formula	space group	system	functional	result
xifengite (Fe₅Si₃)	-	(10-11) facet, Fe termination above FeSi	r²SCAN	displacement of surface iron atoms away from the middle of the slab -0.61 Å
(11-20)-oriented RhTe₆Br₃ surface	R-3c	Br termination above Te₂Br₂	r²SCAN+rVV10	displacement of surface bromine atoms away from the middle of the slab -0.01 Å
(001)-oriented Mn₃K₂S₄ surface	P2/c	half a layer of KMn termination above S	r²SCAN	displacement of surface manganese atoms away from the middle of the slab -0.55 Å; displacement of surface potassium atoms away from the middle of the slab -0.10 Å
(11-20)-oriented CuIrNi₂Sc₄ surface	R-3m	CuIrNi2Sc4 termination above CuIrNi2Sc4	r²SCAN	displacement of surface scandium atoms away from the middle of the slab 0.05 Å; displacement of surface nickel atoms away from the middle of the slab -0.29 Å; displacement of surface iridium atoms away from the middle of the slab -0.19 Å; displacement of surface copper atoms away from the middle of the slab -0.19 Å
(101)-oriented Sn₂PdRuNb₂ surface	I-42d	half a layer of NbSn termination above Pd	r²SCAN	displacement of surface niobium atoms away from the middle of the slab -1.89 Å; displacement of surface tin atoms away from the middle of the slab -0.25 Å
(11-21)-oriented TlZnSm surface	P6₃/mmc	half a layer of Sm termination above ZnTl	r²SCAN	displacement of surface samarium atoms away from the middle of the slab -0.22 Å
(001)-oriented Mg₃Rb₄H₁₀ surface	Cmce	half a layer of H termination above Mg	r²SCAN	displacement of surface hydrogen atoms away from the middle of the slab -0.25 Å
(10-11)-oriented NiAs-type niobium monosulfide surface	P6₃/mmc	half a layer of Nb termination above S	r²SCAN	displacement of surface niobium atoms away from the middle of the slab -0.26 Å